Simulation summary

* scotlandite (lead(II) sulfite): r²SCAN total magnetic moment 0.00 μB/formula unit
* Sn3Ni (Cmce): r²SCAN total magnetic moment 0.00 μB per formula unit
* Zn9BeIr10 (Cm): r²SCAN net moment 0.00 μB/formula unit
* PdK3C2F (P4/mmm): r2SCAN+rVV10 net moment 0.00 μB/formula unit
* VMoF6 (R-3): r2SCAN+rVV10 net magnetic moment 5.00 μB per formula unit
* Lu3CuAu2In3 (P-62m): r²SCAN total magnetic moment 0.00 μB/formula unit
* Zn8Rh3Gd3 (Immm): PBE+U (remark: another spin order may be lower) net moment 21.88 μB/formula unit
* La3Co4 (Immm): r²SCAN magnetic moment per formula unit 0.00 μB
* ZnBe4O5 (P21): r²SCAN total spin moment 0.00 μB per formula unit
* SnPtY2 (P21/m): r²SCAN total magnetic moment 0.00 μB per formula unit
* Sb2OTe2 (P4/nmm): HSE06+D3 net moment per formula unit 0.00 μB
* Re2Zr (P63/mmc): r²SCAN total magnetic moment 0.00 μB/formula unit
* Li4NbCu3O8 (C2/m): r²SCAN (remark: another spin order may be lower) net magnetic moment 3.47 μB/formula unit
* ScTiS (P4/nmm): PBEsol net magnetic moment 0.25 μB/formula unit
* Sn5Y2 (Pmmn): r²SCAN magnetic moment per formula unit 0.00 μB
* V2Mg2CuO8 (P21/c): r2SCAN+U (remark: the magnetic order is undecided) total magnetic moment 1.00 μB per formula unit
* MnY2Si2 (C2/m): r²SCAN total magnetization per formula unit 0.00 Bohr magnetons
* Ir7Sc4As6 (Im-3m): r²SCAN total spin moment 0.00 μB per formula unit
* Ta8Ti7SrC16 (P-1): PBEsol net magnetic moment 0.00 μB per formula unit
* Ti2SrBaSi2O10 (Pc): r²SCAN net magnetic moment 0.00 μB/formula unit
* IrRuP (Pnma): r²SCAN net moment per formula unit 0.00 μB
* α-MnB2O4: r2SCAN+U net magnetic moment 0.00 μB per formula unit
* CeRu2P2 (I4/mmm): r²SCAN magnetic moment per formula unit 0.7 μB
* FeGa2Se4 (I-42m): PBEsol magnetic moment 0.00 μB per formula unit